DFT results

AuCuHgGeS4 (space group I-4, no. 82) was studied in PET-OMAD-S (machine-learned potential) (remark: without LO-TO splitting), where its highest Γ-point phonon frequency equals 344 cm⁻¹.
Within LDA+SOC, KTlGeCl6 (space group F-43m, no. 216) (remark: without LO-TO splitting) is found to have a highest Γ-point phonon frequency of 317 cm⁻¹.
Within DFT (r2SCAN), GaPSeS3 (space group P1, no. 1) (remark: without LO-TO splitting) is found to have a highest Γ-point phonon frequency of 537 cm⁻¹.
Within DFT (r2SCAN), AlV3O9 (space group C2/c, no. 15) (remark: without LO-TO splitting) is found to have a highest Γ-point phonon frequency of 1052 cm⁻¹.
Within DFT (r2SCAN), La3CuSiS7 (space group P63) (remark: without LO-TO splitting) is found to have a highest Γ-point phonon frequency of 546 cm⁻¹.
Within DFT (r2SCAN), Hg2Ag3 (space group C2/m) (remark: without LO-TO splitting) is found to have a highest Γ-point phonon frequency of 119 cm⁻¹.
Within PET-OMAD-S (machine-learned potential), MgCdPt2In2 (space group P-4m2, no. 115) (+2% biaxial strain in the (001) plane, other dimensions held) (remark: without LO-TO splitting) is found to have a highest Γ-point phonon frequency of 224 cm⁻¹.